First-principles data

DFT-r2SCAN gives Rh3Te2 (space group #72) a ħω_p of 3.20 eV, a r.m.s. Fermi speed of 3.26 ×10⁵ m/s, a figure of merit ρ0λ of 17.0 ×10⁻¹⁶ Ω m², a minimum plasma frequency of 3.03 eV, a maximum plasma frequency of 3.41 eV and a product of resistivity and electron mean free path along the most favourable axis of 14.9 ×10⁻¹⁶ Ω m².
DFT-r2SCAN predicts that Sc2Pd3Au3 (space group R32) has a ħω_p of 3.94 eV, a r.m.s. Fermi speed of 4.47 ×10⁵ m/s, a figure of merit ρ0λ of 15.7 ×10⁻¹⁶ Ω m², a minimum plasma frequency of 3.89 eV, a maximum plasma frequency of 3.96 eV and a product of resistivity and electron mean free path along the most favourable axis of 15.0 ×10⁻¹⁶ Ω m².
DFT-r2SCAN predicts that Ag5S2F2 (space group #12) has a ħω_p of 2.21 eV, a r.m.s. Fermi speed of 4.32 ×10⁵ m/s, a figure of merit ρ0λ of 46.4 ×10⁻¹⁶ Ω m², a minimum plasma frequency of 1.08 eV, a maximum plasma frequency of 3.22 eV and a product of resistivity and electron mean free path along the most favourable axis of 22.8 ×10⁻¹⁶ Ω m².
DFT-r2SCAN gives Ti4NiGa3 (space group #25) a ħω_p of 3.22 eV, a r.m.s. Fermi speed of 2.94 ×10⁵ m/s, a figure of merit ρ0λ of 14.8 ×10⁻¹⁶ Ω m², a minimum plasma frequency of 1.47 eV, a maximum plasma frequency of 4.84 eV and a product of resistivity and electron mean free path along the most favourable axis of 6.88 ×10⁻¹⁶ Ω m².
DFT-r2SCAN gives Hf2Al3Si2 (space group #12) a ħω_p of 4.46 eV, a r.m.s. Fermi speed of 5.56 ×10⁵ m/s, a figure of merit ρ0λ of 14.8 ×10⁻¹⁶ Ω m², a minimum plasma frequency of 4.03 eV, a maximum plasma frequency of 5.17 eV and a product of resistivity and electron mean free path along the most favourable axis of 11.4 ×10⁻¹⁶ Ω m².
DFT-r2SCAN predicts that Ni2CoS3 (space group #156) has a ħω_p of 3.79 eV, a r.m.s. Fermi speed of 4.38 ×10⁵ m/s, a figure of merit ρ0λ of 15.7 ×10⁻¹⁶ Ω m², a minimum plasma frequency of 0.32 eV, a maximum plasma frequency of 4.64 eV and a product of resistivity and electron mean free path along the most favourable axis of 10.5 ×10⁻¹⁶ Ω m².
DFT-r2SCAN predicts that SrCu2Zn (space group #59) has a ħω_p of 5.49 eV, a r.m.s. Fermi speed of 7.13 ×10⁵ m/s, a figure of merit ρ0λ of 12.4 ×10⁻¹⁶ Ω m², a minimum plasma frequency of 2.76 eV, a maximum plasma frequency of 6.66 eV and a product of resistivity and electron mean free path along the most favourable axis of 8.85 ×10⁻¹⁶ Ω m².
DFT-r2SCAN predicts that Sc2TaIr5B2 (space group P4/mbm) has a ħω_p of 4.59 eV, a r.m.s. Fermi speed of 6.39 ×10⁵ m/s, a figure of merit ρ0λ of 15.6 ×10⁻¹⁶ Ω m², a minimum plasma frequency of 1.11 eV, a maximum plasma frequency of 7.79 eV and a product of resistivity and electron mean free path along the most favourable axis of 5.59 ×10⁻¹⁶ Ω m².
DFT-r2SCAN predicts that Ta2ZnC (space group #194) has a ħω_p of 2.77 eV, a r.m.s. Fermi speed of 4.15 ×10⁵ m/s, a figure of merit ρ0λ of 29.7 ×10⁻¹⁶ Ω m², a minimum plasma frequency of 2.68 eV, a maximum plasma frequency of 2.94 eV and a product of resistivity and electron mean free path along the most favourable axis of 28.6 ×10⁻¹⁶ Ω m².
DFT-r2SCAN predicts that TiTaGe2As2 (space group #99) has a ħω_p of 3.47 eV, a r.m.s. Fermi speed of 5.85 ×10⁵ m/s, a figure of merit ρ0λ of 25.1 ×10⁻¹⁶ Ω m², a minimum plasma frequency of 1.79 eV, a maximum plasma frequency of 4.06 eV and a product of resistivity and electron mean free path along the most favourable axis of 18.9 ×10⁻¹⁶ Ω m².
DFT-r2SCAN predicts that SrLaCuSi3 (space group Fmmm) has a ħω_p of 2.63 eV, a r.m.s. Fermi speed of 3.79 ×10⁵ m/s, a figure of merit ρ0λ of 28.4 ×10⁻¹⁶ Ω m², a minimum plasma frequency of 1.99 eV, a maximum plasma frequency of 3.32 eV and a product of resistivity and electron mean free path along the most favourable axis of 18.6 ×10⁻¹⁶ Ω m².
r²SCAN+rVV10 predicts that BaAuBi3 (space group Pmn21) has a ħω_p of 2.89 eV, a r.m.s. Fermi speed of 5.02 ×10⁵ m/s, a figure of merit ρ0λ of 33.1 ×10⁻¹⁶ Ω m², a minimum plasma frequency of 2.76 eV, a maximum plasma frequency of 3.04 eV and a product of resistivity and electron mean free path along the most favourable axis of 30.8 ×10⁻¹⁶ Ω m².
DFT-r2SCAN gives CaRhCu (space group #74) a ħω_p of 3.74 eV, a r.m.s. Fermi speed of 3.76 ×10⁵ m/s, a figure of merit ρ0λ of 14.4 ×10⁻¹⁶ Ω m², a minimum plasma frequency of 3.14 eV, a maximum plasma frequency of 4.43 eV and a product of resistivity and electron mean free path along the most favourable axis of 11.5 ×10⁻¹⁶ Ω m².
DFT-r2SCAN predicts that SrPd2SnSb (space group P4/nmm) has a ħω_p of 5.00 eV, a r.m.s. Fermi speed of 6.80 ×10⁵ m/s, a figure of merit ρ0λ of 13.9 ×10⁻¹⁶ Ω m², a minimum plasma frequency of 4.39 eV, a maximum plasma frequency of 5.29 eV and a product of resistivity and electron mean free path along the most favourable axis of 12.5 ×10⁻¹⁶ Ω m².
r²SCAN+U predicts that Sr2MnFeO6 (space group Fm-3m) has a ħω_p of 3.25 eV, a r.m.s. Fermi speed of 3.80 ×10⁵ m/s, a figure of merit ρ0λ of 20.6 ×10⁻¹⁶ Ω m² and a charge-current spin polarization Pj of 71 %.
DFT-r2SCAN predicts that Zr4PN3 (space group #194) has a ħω_p of 2.84 eV, a r.m.s. Fermi speed of 4.76 ×10⁵ m/s, a figure of merit ρ0λ of 31.0 ×10⁻¹⁶ Ω m², a minimum plasma frequency of 2.80 eV, a maximum plasma frequency of 2.86 eV and a product of resistivity and electron mean free path along the most favourable axis of 29.7 ×10⁻¹⁶ Ω m².